Computed values

Hf3NiRh2 in No. 123 by MACE-MPA-0 (machine-learned potential) => cell volume V (Z = 1) 102.3 Å³
SbBrF2 in C2 by r2SCAN+D4 => unit cell volume (Z = 4) 353.6 Å³
zinc blende CdTe by PBE+D3(BJ) => unit cell volume 274.3 Å³, number of formula units Z 4
S48Sb17Sc15 in No. 1 by r²SCAN => volume of the unit cell 1837 Å³, number of atoms in the cell 80